Computed values

KAgPuTeSe2 (P21/m) by r²SCAN+rVV10 → local magnetic moment on Te -0.07 Bohr magnetons
SrSc₂Ga₄ (Immm, No. 71) by DFT-r2SCAN → closest Ga–Ga contact distance 2.52 angstrom, Sc–Ga nearest-neighbor distance 2.81 angstrom, Sr–Ga nearest-neighbor distance 3.22 angstrom
KBa₂Ti₂H₃O₄ (I4/mmm, No. 139) by DFT-r2SCAN → ΔE_f -2.00 eV per atom
Ca2LaRuO6 (Pc) by r²SCAN and HSE06 (remark: signs depend on the cell's orientation) → piezoelectric stress coefficient e11 -0.23 C/m2, piezoelectric stress coefficient e12 0.34 C/m2, piezoelectric stress coefficient e13 0.12 C/m2, piezoelectric stress coefficient e15 -0.01 C/m2, piezoelectric stress coefficient e24 -0.13 C/m2, piezoelectric stress coefficient e26 0.08 C/m2
C (carbon) (Fd3̄m, No. 227), substitutional Mg complexed with substitutional Sn by DFT-HSE06 → ε(-1/-2) − E_v 5.17 eV, E_c − ε(-1/-2) 0.13 eV
RaNiO₃ (P6₃/mmc, No. 194), temperature: 300 by Boltzmann equation in the hybrid HSE06 → average fractional linewidth Γ/ω at T = 300 K from the HSE06 phonon BTE 1.68 %, relative coherence contribution to the lattice thermal conductivity at 300 K (BTE, HSE06) 1.22 %
ZnGa₄As₄S (R3m, No. 160), Eu dopant on a Zn site, in the growth environment that most promotes this defect by r²SCAN with HSE06 band edges → defect formation energy of the 0 charge state for E_F at the valence band edge 1.27 eV
rock salt gallium telluride (Fm3̄m, No. 225), shear strain of +6.75% between the [001] and [110] directions by HISS → lowest q = 0 optical phonon frequency ν_opt (minus sign if imaginary) 35.08 cm-1